Simulation summary

Task: estimate the OFR2 result for a (001)-oriented Mg5Pt6Al surface in Immm, orthorhombic (slab thickness = 12.4 Å).
Answer: DOS near E_F (about ±0.2 eV) 0.405 states/eV per atom

Q: What does DD-RSH-CAM give for Be vacancy in La3BeAlS7 in P63 (remark: further charges may be stable)?
A: The transition level ε(4+/2+) measured from the VBM is 0.82 eV, the transition level ε(4+/2+) measured down from the CBM is 2.50 eV, the transition level ε(2+/0) measured from the VBM is 1.17 eV, the transition level ε(2+/0) measured down from the CBM is 2.16 eV, the transition level ε(0/2-) measured from the VBM is 1.50 eV and the transition level ε(0/2-) measured down from the CBM is 1.83 eV.

Q: What does r2SCAN give for La5Sn4 in C2/m, monoclinic?
A: The magnetization is 0.014 T and the spin polarization at E_F is -3 %.

Q: What does r2SCAN give for Ba2PtZn3Ga4 in P-4m2?
A: The CIELAB lightness L* is 81, the a* (CIELAB colour) is 0.00, the yellowness (b*) is 6 and the colour coordinate C* (CIELAB) is 6.

Q: What does r2SCAN give for Bi6TiV2O16 in C2, monoclinic?
A: The C44 is 35.7 GPa, the C55 is 41.2 GPa, the C66 is 14.9 GPa, the C15 is -11.9 GPa, the C25 is -3.3 GPa and the C35 is -7.5 GPa.

Q: What does r2SCAN give for Ni3Ge in Fm-3m, cubic?
A: The CIELAB lightness L* is 76, the a* (CIELAB colour) is 0.00, the yellowness (b*) is 8 and the colour coordinate C* (CIELAB) is 8.

Q: What does r2SCAN+rVV10 give for GdScBr6 in C2, monoclinic (remark: without LO-TO splitting)?
A: The top zone-centre optical mode is 253 cm-1.

Task: estimate the r2SCAN+rVV10 result for Pd(100)/SrGd2O4(001).
Answer: shortest film–substrate distance 2.02 angstrom and interface dipole (ID) 1.31 eV

Task: estimate the r2SCAN+rVV10 result for Rb3Y3TiSe8 in R-3m, rhombohedral.
Answer: distance to the convex hull 45 meV atom⁻¹, cohesive energy of the solid 4.65 eV atom⁻¹ and calculated density 4.34 g/cm3

Task: estimate the LDA result for a (001)-oriented NiBi2 surface in Pa-3, cubic (slab thickness = 9.7 Å) (remark: doubtful: it includes the strain energy of another functional's geometry).
Answer: E_surf 0.59 J/m^2

Task: estimate the HSE06 result for Cu4Cd2SiGeS8 in Pm, monoclinic.
Answer: lowest optical-branch frequency at the BZ center (negative for an imaginary mode) 52.81 cm-1

Q: What does r2SCAN give for calcium orthotellurate in R-3, rhombohedral?
A: The shear elastic modulus is 51.2 GPa, the tensile modulus is 133 GPa, the Poisson's ratio (μ) is 0.30, the calculated density is 4.06 g/cm3, the bulk modulus of elasticity is 111 GPa and the Ranganathan–Ostoja-Starzewski anisotropy index is 0.20.

Q: What does r2SCAN with HSE06's shift give for amorphous Ge24Te76 (remark: a learned potential made the glass)?
A: The refractive index at 1550 nm is 4.216.

Task: estimate the r2SCAN with HSE06 band edges result for Al vacancy in BaAl4S7 in Pmn21 (site 4b at 0.25 0.18 0.42).
Answer: transition level ε(1-/3-) measured from the VBM 2.12 eV and transition level ε(1-/3-) measured down from the CBM 2.04 eV

Task: estimate the r2SCAN+U result for CaMn2F10 in C2, monoclinic.
Answer: V/N 14.4 Å³/atom

Q: What does HSE06 give for molybdenum trisulfide in Imma, orthorhombic (-2% biaxial strain parallel to (001))?
A: The DOS near E_F (about ±0.2 eV) is 0.589 states/eV per atom, the energy relative to the unstrained structure is 8.746 meV atom⁻¹ and the mean in-plane stress σ_∥ (positive = tensile) is -3.425 GPa.

Q: What does HSE06 give for Cd3GeO in Pm-3m, cubic?
A: The calculated energy gap is 0.00 eV.

Task: estimate the r2SCAN result for neodymium oxysulfide in P-3m1, trigonal (at T = 300 K).
Answer: wavenumber below which modes carry 50% of the heat in a polycrystal with 100 nm grains 88 cm-1 and wavenumber below which modes carry 90% of the heat in a polycrystal with 100 nm grains 178 cm-1

Task: estimate the LDA result for PtRhSi in F-43m, cubic.
Answer: DOS near E_F (about ±0.2 eV) 0.322 states/eV per atom and mean magnitude of the group velocity on the Fermi surface 9.046 10⁵ m/s

Task: estimate the r2SCAN result for VNi3Rh in Cm, monoclinic.
Answer: ρλ product along the least favorable axis 13.1 ×10⁻¹⁶ Ω m² and current spin polarization 25 %

Q: What does r2SCAN+rVV10 give for BaTcO4Br in C2/m, monoclinic?
A: The average Ba Bader charge is 1.67 e, the average Tc Bader charge is 2.63 e, the average O Bader charge is -0.89 e and the average Br Bader charge is -0.75 e.

Q: What does r2SCAN+rVV10 give for CsBaNbSe4 in P21/m, monoclinic?
A: The heat of formation is -1.55 eV atom⁻¹.

Q: What does r2SCAN give for SnGeSe2 in Imma, orthorhombic?
A: The heat of formation is -0.25 eV atom⁻¹.

Task: estimate the r2SCAN result for YAu4Zn2 in I4/mmm, tetragonal.
Answer: NN Zn–Zn separation 2.64 angstrom, NN Au–Au separation 2.77 angstrom and minimum yttrium–gold bond distance d_min 2.94 angstrom